DFT (r2SCAN) gives Ta2NbC2 [C2/c] a Ta 5d projected DOS at the Fermi level (states/eV per Ta atom) of 0.46, a Nb 4d projected DOS at the Fermi level (states/eV per Nb atom) of 0.51 and a C 2p projected DOS at the Fermi level (states/eV per C atom) of 0.083.
DFT (r2SCAN) predicts that LiInSe2 [Pna21] has a theoretical bandgap energy of 2.17 eV. Experimentally, it has a band gap of 2.85 eV.
DFT (r2SCAN) gives Sc2Cu2Sn [P4/mbm] a V_zz(Sc) of -3.23 ×10²¹ V/m², an EFG asymmetry (Sc) of 0.44, a magnitude of e²qQ/h at the Sc site of 17.2 MHz, a Sc NQR frequency ν_NQR (highest line) of 3.60 MHz, a V_zz(Cu) of -3.04 ×10²¹ V/m² and an EFG asymmetry (Cu) of 0.47.
DFT (r2SCAN) predicts that K3Tl3SnO8 [R-3m] has an average QTAIM charge of K of 0.84 e, an average QTAIM charge of Tl of 1.54 e, an average QTAIM charge of Sn of 2.45 e and an average QTAIM charge of O of -1.20 e.
DFT (r2SCAN) gives Na2U2SiO8F2 [I41/amd] a U 6d orbital occupancy per atom of 1.6, an occupied U 6d band centre relative to the VBM of -3.24 eV, a U 5f orbital occupancy per atom of 2.5, an occupied U 5f band centre relative to the VBM of -1.74 eV, a Si 3p orbital occupancy per atom of 0.8 and an occupied Si 3p band centre relative to the VBM of -3.97 eV.
PBEsol+DMFT gives Pd8AgAu [P2/m] a largest lasting magnetic moment of any d shell in the paramagnetic regime of 0.151 Bohr magnetons, a largest equal-time local magnetic moment of any d shell of 0.729 Bohr magnetons and a QP mass enhancement of 1.261.
r2SCAN+rVV10 gives Ba2Sr2Bi2Se [I4/mmm] a m_e* in the ab plane of 0.23 m₀ and a m_e*[001] of 1.1 m₀.
DFT (r2SCAN) predicts that perovskite CaNiH3 has a bulk modulus of 101 GPa.
DFT (r2SCAN) predicts that AgCuF6 [P312] (at 300 K) has a cubic-to-harmonic force ratio in percent at classical thermal displacements of 21, a percentage share of four-phonon interactions in the scattering of heat-conducting phonons of 8 and a percent of lattice heat conduction due to interband phonon tunneling of 2.
DFT (r2SCAN) predicts that RbNp2F8 [C2/m] has a DOS at the Fermi level (SOC included) of 0.80 per eV per atom.
r2SCAN+rVV10 gives hexagonal lead iodide (0001) [4H polytype] with a cubic SrMg(111) overlayer (remark: this method failed a lab check: work of separation) a work of separation of 1.20 J m-2.
DFT (r2SCAN) gives MgHfN2 [R-3m] an elastic constant C11 of 471 GPa, an elastic constant C12 of 99.2 GPa, an elastic constant C13 of 65.5 GPa, an elastic constant C33 of 384 GPa, an elastic constant C44 of 107 GPa and an elastic constant C14 of -35.1 GPa.
DFT (r2SCAN) gives Y2PdZn2 [C2/m] an average QTAIM charge of Y of 1.58 e, an average QTAIM charge of Pd of -1.44 e and an average QTAIM charge of Zn of -0.86 e.
GFN1-xTB (tight binding) predicts that B3N2As [R32] (remark: doubtful: it relaxed to a cell whose proportions differ from the given one's by over 8%) has an electron band mass of 1.04 m₀.
r2SCAN+rVV10 gives InGeSe [R-3m] an area-normalized exfoliation energy of 15.7 meV/Å^2, a layer exfoliation energy (ΔE_exf) of 37 meV/atom, a single-layer ionization energy (IE) of 5.73 eV, a single-layer electron affinity of 4.53 eV and a monolayer thickness between outermost atomic centers of 8.58 angstrom.
DFT (r2SCAN) gives a tetragonal Ba2YCu3O6(102) slab (outermost layer O (out of CuO2), subsurface Y) a work function Φ of 4.28 eV.